calcium palladium titanium oxide CaPd3Ti4O12 [Im-3] by r²SCAN => E_hull 80 meV/atom, crystal binding energy relative to isolated atoms 5.82 eV atom⁻¹, crystallographic density D_x 5.86 g/cm³
SnMnCu2Te2Se2 [C2] by r²SCAN+rVV10 => elastic stiffness constant C44 28.9 GPa, elastic stiffness constant C55 18.6 GPa, elastic stiffness constant C66 27.7 GPa, elastic stiffness constant C15 -6.0 GPa, elastic stiffness constant C25 0.4 GPa, elastic stiffness constant C35 8.3 GPa
sodium lithium rhenium chloride NaLiReCl6 [P-31c] by r²SCAN => E_hull 0.0 meV/atom, crystal binding energy relative to isolated atoms 3.43 eV atom⁻¹, crystallographic density D_x 3.38 g/cm³, formation energy E_f calculated with spin–orbit coupling (SOC) -1.427 eV atom⁻¹
film of orthorhombic LaAsTe (001) on tetragonal AlGaAs2 (001) [zincblende (100)] by r²SCAN+rVV10 => work of interfacial separation 0.91 J/m2, minimum distance across the interface d_min 2.69 Å, interface dipole -0.48 eV
HfCaGeO5 [C2/c] by r²SCAN => minimum germanium–oxygen bond distance d_min 1.75 Å, minimum hafnium–oxygen bond distance d_min 2.01 Å, minimum calcium–oxygen bond distance d_min 2.24 Å
calcium aluminum oxide Ca3AlO [Pm-3m] by r²SCAN (remark: metallic, and in good metals electrons carry most of the heat) => carrier thermal conductivity LσT at 300 K calculated with PBEsol 18 W m-1 K-1, B/G 1.71, v_l 6.37 km s⁻¹, shear sound velocity 3.65 km s⁻¹, average sound velocity 4.06 km s⁻¹, T_D 428 K, theoretical minimum κ_L 0.96 W m-1 K-1
Ba2PCl [R-3m], at 300 K by r²SCAN+rVV10 => median mean free path (MFP) of heat-conducting phonons 17 nm, median heat-carrier speed 1.7 km s⁻¹, median lifetime of heat-carrying phonons 9.0 ps
CdPbOCl2 [P2_1/c], at 300 K by r²SCAN => phonon frequency at which cumulative κ_lat reaches 50% of the total 27 cm⁻¹, phonon frequency at which cumulative κ_lat reaches 90% of the total 197 cm⁻¹